Task: estimate the GW (G₀W₀@r²SCAN) result for lakargiite (CaZrO3).
Answer: calculated band gap 6.3 eV

Q: What does r²SCAN + spin-orbit coupling give for Mn3Zn (P4/mmm, tetragonal)?
A: The orbital moments (spins along c, Zn) is -0.002 μB and the orbital moments (spins along a, Zn) is -0.001 μB.

Q: What does r²SCAN give for AgPuF6 (R-3, rhombohedral)?
A: The formation energy is -2.9 eV per atom.

Q: What does HSE06 give for interstitial oxygen in brownmillerite-type Ca2Al2O5 (remark: further charges may be stable)?
A: The transition level above valence band (0/-2) is 1.59 eV and the transition level below conduction band (0/-2) is 3.76 eV.